First-principles data

According to GGA-PBEsol, a neutral vacant oxygen site (site 3 of 4) in WGe<sub>2</sub>SiO<sub>8</sub> (space group Cmm2) (periodic cell with 24 atoms) has a density of states within about 0.4 eV of the Fermi level of 0.234 states/eV per atom.
At the GGA-PBEsol level, antifluorite Mg<sub>2</sub>Pb shows a density of states within about 0.4 eV of the Fermi level of 0.123 states/eV per atom, a shear modulus (Hill average) of 22.01 GPa, a Young's modulus (Hill average) of 55.52 GPa, an elastic constant C11 of 63.45 GPa, an elastic constant C12 of 26.41 GPa and an elastic constant C44 of 24.70 GPa. When Mg2Pb (Fm-3m) is measured, the shear modulus is 28.4 GPa (Voigt average from measured stiffnesses), the Young's modulus is 68.2 GPa, the C11 is 71.7 GPa, the C12 is 22.1 GPa and the C44 is 30.9 GPa.
According to AM05, ScAu (space group Pm-3m) has a density of states within about 0.4 eV of the Fermi level of 0.842 states/eV per atom.
According to r²SCAN, Nb<sub>2</sub>WMo (space group P2/m) has a density of states within about 0.4 eV of the Fermi level of 0.661 states/eV per atom.
According to r2SCAN+rVV10, WS<sub>2</sub> (space group Pa-3) (P = 3 GPa) has a density of states within about 0.4 eV of the Fermi level of 0.985 states/eV per atom.
According to SCAN, HfTi<sub>4</sub>Se<sub>10</sub> (space group P-3m1) has a density of states within about 0.4 eV of the Fermi level of 0.225 states/eV per atom.
At the rSCAN level, a substitutional aluminum impurity at the tin site (next to 4 Ge) in SnGeSi (space group P3m1) (1 of 8 replaced) shows a density of states within about 0.4 eV of the Fermi level of 0.136 states/eV per atom.
At the r²SCAN level, rock-salt ZrN shows a density of states within about 0.4 eV of the Fermi level of 0.313 states/eV per atom.
According to LDA, YMg (space group R-3m) has a density of states within about 0.4 eV of the Fermi level of 1.030 states/eV per atom.
At the r²SCAN level, rock-salt TaC (space group Fm-3m) shows a density of states within about 0.4 eV of the Fermi level of 0.300 states/eV per atom.
According to LDA, TaSnW<sub>2</sub>S<sub>8</sub> (space group Pmm2) has a density of states within about 0.4 eV of the Fermi level of 0.239 states/eV per atom.
At the GGA-PBEsol level, TaNb<sub>3</sub>Co<sub>8</sub> (space group R3m) ((0001) in-plane biaxial strain of -1.5%) shows a density of states within about 0.4 eV of the Fermi level of 1.451 states/eV per atom, an energy relative to the unstrained cell of 9.052 meV/atom and a mean in-plane stress, positive in tension of -8.188 GPa.
At the PW91 level, face-centered cubic Hf shows a density of states within about 0.4 eV of the Fermi level of 1.397 states/eV per atom.
According to r²SCAN, Nb<sub>3</sub>Al<sub>3</sub>C<sub>5</sub> (space group P6<sub>3</sub>/mmc) (using the Hf<sub>3</sub>Al<sub>3</sub>C<sub>5</sub> cell parameters) has a density of states within about 0.4 eV of the Fermi level of 0.320 states/eV per atom.
According to GGA-PBEsol, SrGa<sub>4</sub> (space group Fmmm) has a density of states within about 0.4 eV of the Fermi level of 0.237 states/eV per atom.
At the GGA-PBEsol level, SrCd<sub>3</sub>O<sub>4</sub> (space group Pm-3m) (remark: doubtful) shows a density of states within about 0.4 eV of the Fermi level of 0.038 states/eV per atom.